crystal	symmetry	theory	depth of a free layer's highest filled level below the vacuum's [eV]	step in the vacuum level across a free layer [eV]	calculated excess of a free layer's band gap over the crystal's [eV]	net moment of a free layer [μB per nm²]	exfoliation energy [meV/Å²]
1T-NiTe2	P-3m1	r2SCAN+rVV10	4.60	0.00	0.00	0	36.0